Simulation summary

r2SCAN+rVV10 predicts that CdF2 [R-3m, rhombohedral] has a cell volume (hexagonal axes) of 238.7 Å³ and a number of formula units Z of 6.
DFT (PBE) gives OsB2 [P6_3/mmc, hexagonal] a cell volume of 54.91 Å³, a number of atoms in the cell of 6 and a volume per atom of 9.152 Å³.
DFT (PBEsol) predicts that Ba2HfOsO6 [Fm-3m, cubic] has a cell volume (Z = 4) of 538.8 Å³.
SevenNet-l3i5 (machine-learned potential) gives InAs a cell volume (Z = 4) of 237.4 Å³ and a volume per atom of 29.67 Å³.
r2SCAN meta-GGA gives KNa2Cu3P2 [R-3m, rhombohedral] a cell volume (hexagonal axes, 24 atoms) of 466.8 Å³.
r2SCAN meta-GGA predicts that CaAgBi [P6_3/mmc, hexagonal] has a cell volume of 163.9 Å³ and a number of formula units Z of 2.
r2SCAN+rVV10 predicts that Ba3Al2Sn2 [Immm, orthorhombic] has a cell volume (Z = 2) of 497.3 Å³.
MACE-MPA-0+D3(BJ) (machine-learned potential) gives HfC [P6_3mc, hexagonal] a cell volume of 113.9 Å³ and a number of atoms in the cell of 8.
r2SCAN meta-GGA gives CsDyS2 [P63/mmc] a cell volume (8 atoms) of 231.8 Å³.
HSE06 hybrid DFT predicts that V5Pt [Cmmm] has a cell volume of 159.0 Å³ and a number of formula units Z of 2.
r2SCAN+rVV10 predicts that Tl3Tm3PaS8 [R-3m, rhombohedral] has a cell volume (hexagonal axes) of 1210 Å³ and a number of atoms in the cell of 45.
r2SCAN meta-GGA gives reidite (ZrSiO4) [I41/a] a cell volume of 236.6 Å³ and a number of atoms in the cell of 24.